DFT results

With PBEsol, we obtain for Ni3Fe2Mn in P4/mmm a cell volume of 67.66 Å³, a number of formula units Z of 1 and a volume per atom of 11.28 Å³.
With PET-MAD-S 1.6 (machine-learned potential), we obtain for TiZr2Ge2 in P4/mbm a cell volume (10 atoms) of 185.1 Å³ and a volume per atom of 18.51 Å³.
With PBE, we obtain for wurtzite indium arsenide in P6_3mc a cell volume (Z = 2) of 117.6 Å³.
With EAM (force field), we obtain for WMo4Al in P-1 a cell volume of 95.77 Å³ and a number of formula units Z of 1.
With r2SCAN, we obtain for InI in Cmcm a cell volume of 302.8 Å³, a number of formula units Z of 4 and a volume per atom of 37.85 Å³.
Calculations on Mn2VSbTe5 in P3m1 with PBE+D3(BJ) yield a cell volume (Z = 1) of 227.3 Å³.
With LDA, we obtain for LuNi2B2C (lutetium nickel borocarbide) in I4/mmm a cell volume (12 atoms) of 120.2 Å³.
With EAM (force field), we obtain for Ni2PtFe3 in Cmmm a cell volume of 138.5 Å³, a number of formula units Z of 2 and a volume per atom of 11.54 Å³.
Calculations on KAgCO3 (potassium silver carbonate) in Ibca with r²SCAN+rVV10 yield a cell volume (48 atoms) of 666.7 Å³.
With r2SCAN, we obtain for YSbSe in P4/nmm a cell volume (6 atoms) of 152.6 Å³.
With SevenNet-l3i5 (machine-learned potential), we obtain for PtSe in Fm-3m a cell volume of 149.3 Å³ and a number of formula units Z of 4.
Calculations on Zr2SiGeTeSe in Pmm2 with HSE06 yield a cell volume of 123.2 Å³, a number of atoms in the cell of 6 and a volume per atom of 20.54 Å³.
Calculations on PuZnCsTe3 in Cmcm with r²SCAN+rVV10 yield a cell volume (24 atoms) of 880.3 Å³ and a volume per atom of 36.68 Å³.
With PBE, we obtain for SnAuCu2 in F-43m a cell volume of 265.2 Å³, a number of atoms in the cell of 16 and a volume per atom of 16.58 Å³.
With PBEsol, we obtain for Hf4GaSnN2 in P-6m2 a cell volume of 125.5 Å³ and a number of atoms in the cell of 8.
With r2SCAN, we obtain for Zn2Ge3O8 in P4_332 a cell volume (Z = 4) of 554.8 Å³.
With r²SCAN+rVV10, we obtain for Sn2Zn4CdMg5 in I4/mmm a cell volume of 463.5 Å³ and a number of formula units Z of 2.
Calculations on InZnSr in P6_3/mmc with r2SCAN yield a cell volume (6 atoms) of 165.2 Å³.
Calculations on Mo3VZr2N6 in P312 with r²SCAN+SOC yield a cell volume of 125.9 Å³, a number of atoms in the cell of 12 and a volume per atom of 10.49 Å³.
Calculations on ZrCdI6 in P-31m with r²SCAN+rVV10 yield a cell volume of 315.7 Å³ and a number of atoms in the cell of 8.
With PBEsol, we obtain for GaTlSeTe in P4/mbm a cell volume of 439.4 Å³ and a number of formula units Z of 4.
With HSE06+D3, we obtain for C8H7NO2 in P21 a cell volume of 348.5 Å³ and a number of formula units Z of 2.
With PBE0, we obtain for Cd2K2Ge2O7 in P-31m a cell volume (Z = 1) of 183.3 Å³.
With r2SCAN, we obtain for Sc6K2Se3S6 in P-31m a cell volume of 398.0 Å³, a number of formula units Z of 1 and a volume per atom of 23.41 Å³.
Calculations on BiGaCdTe in Cm with HISS yield a cell volume (Z = 2) of 263.6 Å³.
With MACE-MPA-0 (machine-learned potential), we obtain for Hf2V2C3 in C2/m a cell volume (14 atoms) of 170.7 Å³.
With r²SCAN+D4, we obtain for In6P3AsSb2 in P3m1 a cell volume of 346.9 Å³, a number of atoms in the cell of 12 and a volume per atom of 28.91 Å³.
With PET-MAD-S 1.6 (machine-learned potential), we obtain for FrCs2ScF6 in I4/m a cell volume of 456.1 Å³ and a number of formula units Z of 2.
With r2SCAN, we obtain for RbNbF6 (rubidium hexafluoroniobate) in P4_2/mcm a cell volume of 295.2 Å³ and a number of atoms in the cell of 16.
With LDA, we obtain for hexagonal sodium bismuthide in P6_3/mmc a cell volume of 231.0 Å³, a number of atoms in the cell of 8 and a volume per atom of 28.88 Å³.
With Stillinger-Weber (force field), we obtain for Zn6SSe5 in P3m1 a cell volume (12 atoms) of 267.6 Å³.
With MACE-MPA-0 (machine-learned potential), we obtain for Zn2CuHf3 in P4/mmm a cell volume of 105.2 Å³ and a number of formula units Z of 1.